{"formula": "Mn3GeO6", "sg": "R3", "xc": "r²SCAN+U", "bulk elastic modulus [GPa]": 181}
{"formula": "Ti10AuSb5", "sg": "I422", "xc": "DFT-r2SCAN", "bulk elastic modulus [GPa]": 130}
{"formula": "MnPd2", "sg": "Pnma", "xc": "DFT-r2SCAN", "bulk elastic modulus [GPa]": 154}
{"formula": "Sn3GeO5", "sg": "P21", "xc": "DFT-r2SCAN", "bulk elastic modulus [GPa]": 37}
{"formula": "ZrAu2Al2", "sg": "P4/nmm", "xc": "DFT-PBEsol", "bulk elastic modulus [GPa]": 137}
{"formula": "ScMgHf2", "sg": "P4mm", "xc": "DFT-r2SCAN", "bulk elastic modulus [GPa]": 71}
{"formula": "Ca2NiPtN", "sg": "P4/mmm", "xc": "DFT-r2SCAN", "bulk elastic modulus [GPa]": 93}
{"formula": "La2PSe", "sg": "P4/mmm", "xc": "DFT (LDA)", "bulk elastic modulus [GPa]": 85}